DFT results

Li2GeN2 (P2_1/c) by r2SCANh, of the electrons alone, at long wavelengths => birefringence 0.060, refractive index 2.084
β-Zn2P2O7 (C2/m) by HSE06, of the electrons alone, at long wavelengths => birefringence 0.027, refractive index 1.709
Na2LiAgAu2Se3 (C2/m) by r2SCANh, of the electrons alone, at long wavelengths => birefringence 0.473, refractive index 2.203
Ge2TeS2 (Cc) by r2SCAN, of the electrons alone, at long wavelengths => birefringence 0.569, refractive index 2.528
LiTa3O8 (P2_1/c) by HSE06, of the electrons alone, at long wavelengths => birefringence 0.065, refractive index 2.092
PbLa2Ti4O12 (I4/mmm) by HSE06, of the electrons alone, at long wavelengths => birefringence 0.017, refractive index 2.367
Ba2Nb2TeO10 (Pbca) by r2SCANh, of the electrons alone, at long wavelengths => birefringence 0.115, refractive index 1.914